DFT results

MS-B86bl gives tetragonal Sr3CaHg2Ge2 (#115) a unit cell volume of 236.2 Å³ and a number of formula units Z of 1.

GGA-PBEsol predicts that tetragonal Sc4Au3Cu (#123) has a unit cell volume of 146.8 Å³ and a number of formula units Z of 1.

GGA-PBE predicts that HfTaMo2 (Fm-3m) has a unit cell volume (16 atoms) of 280.5 Å³.

r²SCAN gives Zn3O2 (Cmc21) a unit cell volume (120 atoms) of 1520 Å³.

HSEsol gives L12-ordered Fe3Pt a unit cell volume (Z = 1) of 52.32 Å³ and a volume per atom of 13.08 Å³.

HSE06+D3(BJ) gives monoclinic ordered Ti0.5Zr0.5S2 (#8) a unit cell volume of 239.9 Å³ and a number of atoms in the cell of 12.

r²SCAN predicts that orthorhombic Zr3AlTe (#63) has a unit cell volume of 490.1 Å³, a number of atoms in the cell of 20 and a volume per atom of 24.51 Å³.

r²SCAN predicts that monoclinic Hf3O4 (#10) has a unit cell volume of 1073 Å³ and a number of atoms in the cell of 77.